Calculated properties

When α-TiNBr in Pmmn, No. 59 is calculated with r2SCAN with spin–orbit coupling (remark: The undoped crystal's own electrons and holes change the coefficient by 10 μV/K or more up to 10¹⁸ per cm³ at 900 K, and the second set's often at heavier doping and lower temperature too. Those values hang on the gap, and on giving electrons and holes the same relaxation time. r2SCAN usually makes a gap too narrow. HSE06 gives these bands a gap of 1.61 eV), the intrinsic carrier conc. (T = 600 K) is 1.2e+16 cm^-3 and the intrinsic carrier conc. (T = 900 K) is 3.6e+17 cm^-3.
When La6CrO12 in R-3 is calculated with r2SCAN with spin–orbit coupling (remark: The undoped crystal's own electrons and holes change the coefficient by 10 μV/K or more up to 10¹⁹ per cm³ at 900 K, and the second set's often at heavier doping and lower temperature too. Those values hang on the gap, and on giving electrons and holes the same relaxation time. r2SCAN usually makes a gap too narrow. HSE06 gives these bands a gap of 2.03 eV; The holes are so heavy that they may hop rather than move in bands, which the calculation assumes), the intrinsic carrier conc. (T = 600 K) is 5.9e+16 cm^-3 and the intrinsic carrier conc. (T = 900 K) is 3.9e+18 cm^-3.
When perovskite LiNiH3 is calculated with r2SCAN with spin–orbit coupling (remark: The undoped crystal's own electrons and holes change the coefficient by 10 μV/K or more up to 10²¹ per cm³ at 300 K, up to 10²¹ at 600 K and up to 10²¹ at 900 K, and the second set's often at heavier doping and lower temperature too. Those values, of which some even have their sign reversed, hang on the overlap, and on giving electrons and holes the same relaxation time. r2SCAN can close a real gap. HSE06 gives these bands no gap), the intrinsic carrier conc. (T = 300 K) is 1.1e+22 cm^-3, the intrinsic carrier conc. (T = 600 K) is 1.1e+22 cm^-3 and the intrinsic carrier conc. (T = 900 K) is 1.1e+22 cm^-3.
We ran HSE06 with spin–orbit coupling on keutschite (AgCu2AsS4) and found that its intrinsic carrier conc. (T = 600 K) is 3.1e+14 cm^-3 and its intrinsic carrier conc. (T = 900 K) is 5.1e+16 cm^-3.
When dzharkenite (FeSe2) is calculated with HSE06 with spin–orbit coupling, the intrinsic carrier conc. (T = 900 K) is 1.4e+16 cm^-3.
When BiGaSe3 in Ama2, No. 40 is calculated with r2SCAN with spin–orbit coupling (remark: The undoped crystal's own electrons and holes change the coefficient by 10 μV/K or more up to 10¹⁸ per cm³ at 900 K, and the second set's often at heavier doping and lower temperature too. Those values hang on the gap, and on giving electrons and holes the same relaxation time. r2SCAN usually makes a gap too narrow. HSE06 gives these bands a gap of 1.48 eV), the intrinsic carrier conc. (T = 600 K) is 6.1e+14 cm^-3 and the intrinsic carrier conc. (T = 900 K) is 8.4e+16 cm^-3.
We ran HSE06 with spin–orbit coupling on Cu2HgGeTeSe3 in Cm, No. 8 and found that its intrinsic carrier conc. (T = 300 K) is 1.3e+15 cm^-3, its intrinsic carrier conc. (T = 600 K) is 2.1e+17 cm^-3 and its intrinsic carrier conc. (T = 900 K) is 1.8e+18 cm^-3.
We ran r2SCAN with spin–orbit coupling on IrP2 in P21/c, No. 14 (remark: The undoped crystal's own electrons and holes change the coefficient by 10 μV/K or more up to 10¹⁹ per cm³ at 900 K, and the second set's often at heavier doping and lower temperature too. Those values hang on the gap, and on giving electrons and holes the same relaxation time. r2SCAN usually makes a gap too narrow. HSE06 gives these bands a gap of 1.17 eV) and found that its intrinsic carrier conc. (T = 600 K) is 5.8e+16 cm^-3 and its intrinsic carrier conc. (T = 900 K) is 1.4e+18 cm^-3.
When Sr3Bi2 in R-3, No. 148 is calculated with r2SCAN with spin–orbit coupling (remark: The undoped crystal's own electrons and holes change the coefficient by 10 μV/K or more up to 10¹⁸ per cm³ at 300 K, up to 10¹⁹ at 600 K and up to 10¹⁹ at 900 K, and the second set's often at heavier doping and lower temperature too. Those values hang on the gap, and on giving electrons and holes the same relaxation time. r2SCAN usually makes a gap too narrow. HSE06 gives these bands a gap of 0.25 eV), the intrinsic carrier conc. (T = 300 K) is 2.4e+17 cm^-3, the intrinsic carrier conc. (T = 600 K) is 3.9e+18 cm^-3 and the intrinsic carrier conc. (T = 900 K) is 1.6e+19 cm^-3.
When PdSeO4 in C2/c, No. 15 is calculated with r2SCAN with spin–orbit coupling (remark: The undoped crystal's own electrons and holes change the coefficient by 10 μV/K or more up to 10¹⁸ per cm³ at 900 K, and the second set's often at heavier doping and lower temperature too. Those values hang on the gap, and on giving electrons and holes the same relaxation time. r2SCAN usually makes a gap too narrow. HSE06 gives these bands a gap of 3.26 eV; The holes are so heavy that they may hop rather than move in bands, which the calculation assumes), the intrinsic carrier conc. (T = 900 K) is 9e+16 cm^-3.
When PdSe in P42/m, No. 84 is calculated with HSE06 with spin–orbit coupling, the intrinsic carrier conc. (T = 300 K) is 7.6e+16 cm^-3, the intrinsic carrier conc. (T = 600 K) is 3.8e+18 cm^-3 and the intrinsic carrier conc. (T = 900 K) is 1.9e+19 cm^-3.
We ran r2SCAN with spin–orbit coupling on Ag2CdGeS4 in Pmn21 (remark: The undoped crystal's own electrons and holes change the coefficient by 10 μV/K or more up to 10¹⁸ per cm³ at 900 K, and the second set's often at heavier doping and lower temperature too. Those values hang on the gap, and on giving electrons and holes the same relaxation time. r2SCAN usually makes a gap too narrow. HSE06 gives these bands a gap of 1.75 eV) and found that its intrinsic carrier conc. (T = 600 K) is 9.4e+14 cm^-3 and its intrinsic carrier conc. (T = 900 K) is 6.4e+16 cm^-3.
When ordered Hg0.5Zn0.5O in R-3m, No. 166 is calculated with r2SCAN with spin–orbit coupling (remark: The undoped crystal's own electrons and holes change the coefficient by 10 μV/K or more up to 10¹⁸ per cm³ at 900 K, and the second set's often at heavier doping and lower temperature too. Those values hang on the gap, and on giving electrons and holes the same relaxation time. r2SCAN usually makes a gap too narrow. HSE06 gives these bands a gap of 2.28 eV), the intrinsic carrier conc. (T = 600 K) is 2.9e+15 cm^-3 and the intrinsic carrier conc. (T = 900 K) is 2e+17 cm^-3.
When ordered AgGaSe0.5S1.5 in C2, No. 5 is calculated with r2SCAN with spin–orbit coupling, the intrinsic carrier conc. (T = 900 K) is 9.5e+15 cm^-3.
We ran r2SCAN with spin–orbit coupling on CuAu2InO6 in C2/c, No. 15 (remark: The undoped crystal's own electrons and holes change the coefficient by 10 μV/K or more up to 10¹⁹ per cm³ at 600 K and up to 10²⁰ at 900 K, and the second set's often at heavier doping and lower temperature too. Those values, of which some even have their sign reversed, hang on the gap, and on giving electrons and holes the same relaxation time. r2SCAN usually makes a gap too narrow. HSE06 gives these bands a gap of 1.81 eV; The holes are so heavy that they may hop rather than move in bands, which the calculation assumes) and found that its intrinsic carrier conc. (T = 600 K) is 1e+18 cm^-3 and its intrinsic carrier conc. (T = 900 K) is 1.7e+19 cm^-3.
When KSe3 in C2, No. 5 is calculated with r2SCAN with spin–orbit coupling (remark: The undoped crystal's own electrons and holes change the coefficient by 10 μV/K or more up to 10¹⁸ per cm³ at 600 K and up to 10¹⁹ at 900 K, and the second set's often at heavier doping and lower temperature too. Those values, of which some even have their sign reversed, hang on the gap, and on giving electrons and holes the same relaxation time. r2SCAN usually makes a gap too narrow. HSE06 gives these bands a gap of 1.12 eV), the intrinsic carrier conc. (T = 300 K) is 9.1e+13 cm^-3, the intrinsic carrier conc. (T = 600 K) is 1.7e+17 cm^-3 and the intrinsic carrier conc. (T = 900 K) is 3e+18 cm^-3.
We ran HSE06 with spin–orbit coupling on BaIn2Te4 in Cccm, No. 66 and found that its intrinsic carrier conc. (T = 900 K) is 8.3e+15 cm^-3.
When red HgI2 is calculated with HSE06 with spin–orbit coupling, the intrinsic carrier conc. (T = 900 K) is 6.6e+14 cm^-3.
We ran HSE06 with spin–orbit coupling on ordered SnSe0.25S0.75 in Pm, No. 6 and found that its intrinsic carrier conc. (T = 600 K) is 2.5e+15 cm^-3 and its intrinsic carrier conc. (T = 900 K) is 1.2e+17 cm^-3.
When BaZnSn in P63/mmc, No. 194 is calculated with r2SCAN with spin–orbit coupling (remark: The undoped crystal's own electrons and holes change the coefficient by 10 μV/K or more up to 10²⁰ per cm³ at 300 K, up to 10²⁰ at 600 K and up to 10²¹ at 900 K, and the second set's often at heavier doping and lower temperature too. Those values, of which some even have their sign reversed, hang on the overlap, and on giving electrons and holes the same relaxation time. r2SCAN can close a real gap), the intrinsic carrier conc. (T = 300 K) is 3.2e+20 cm^-3, the intrinsic carrier conc. (T = 600 K) is 3.6e+20 cm^-3 and the intrinsic carrier conc. (T = 900 K) is 4.3e+20 cm^-3.
We ran r2SCAN with spin–orbit coupling on LaAgO3 in Pbcm (remark: The undoped crystal's own electrons and holes change the coefficient by 10 μV/K or more up to 10¹⁸ per cm³ at 900 K, and the second set's often at heavier doping and lower temperature too. Those values hang on the gap, and on giving electrons and holes the same relaxation time. r2SCAN usually makes a gap too narrow) and found that its intrinsic carrier conc. (T = 900 K) is 9.8e+16 cm^-3.
When Bi2Te3-type In2Te3 is calculated with HSE06 with spin–orbit coupling, the intrinsic carrier conc. (T = 300 K) is 6.4e+20 cm^-3, the intrinsic carrier conc. (T = 600 K) is 6.6e+20 cm^-3 and the intrinsic carrier conc. (T = 900 K) is 7e+20 cm^-3.